Simulation summary

Within r2SCAN+SOC, conduction electrons in ZrRhP (Pnma) (remark: The undoped crystal's own electrons and holes change the coefficient by 10 μV/K or more up to 10²⁰ per cm³ at 300 K, up to 10²⁰ at 600 K and up to 10²¹ at 900 K, and the second set's often at heavier doping and lower temperature too. Those values, of which some even have their sign reversed, hang on the overlap, and on giving electrons and holes the same relaxation time. r2SCAN can close a real gap. HSE06 gives these bands no gap) is found to have a highest power factor over relaxation time (300 K) of 5.5 ×10¹⁰ W/(m K² s), a highest power factor over relaxation time (600 K) of 10 ×10¹⁰ W/(m K² s) and a highest power factor over relaxation time (900 K) of 14 ×10¹⁰ W/(m K² s).